Calculated properties

Calculations on the (10-12) surface of hexagonal Sc2NS [P6_3/mmc, #194] with the study of adsorption in HSE06 (starting from r²SCAN's structures) yield an adsorption energy of H by HSE06 of -1.59 eV, an adsorption energy of Cl by HSE06 of -3.93 eV and an adsorption energy of H less that of Cl by HSE06 of 2.33 eV.
With r²SCAN+U+rVV10 shifted to the HSE06 gap, we obtain for monoclinic LiTlMoCl6 [C2, #5] a calculated onset above band gap of 0.15 eV, an onset of direct absorption at 10 per μm of 2.98 eV, a direct absorption at 589 nm of 3.8 per μm and an efficiency of an ideal solar cell 0.5 μm thick by direct absorption of 27.7 %.
With DFT-PBEsol, we obtain for monoclinic SnPb3Ge2Si2 [C2, #5] a volume of 29.4 Å³ per atom.
Calculations on monoclinic TiTeSe [P2_1/m, #11] with r²SCAN+rVV10 yield a calculated band gap of 0.00 eV.